DFT results

## filled skutterudite PrOs4P12
r2SCAN results
λ at the reflectance dip: 520 nm
reflectivity at the dip: 40 %

## Zr2AlGe3 (space group Amm2)
r2SCAN results
λ at the reflectance dip: 660 nm
reflectivity at the dip: 50 %

## Rh2CuB (space group Cmcm)
r2SCAN results
λ at the reflectance dip: 720 nm
reflectivity at the dip: 51 %

## Pd2CuBi (space group Fm-3m)
r2SCAN results
λ at the reflectance dip: 620 nm
reflectivity at the dip: 38 %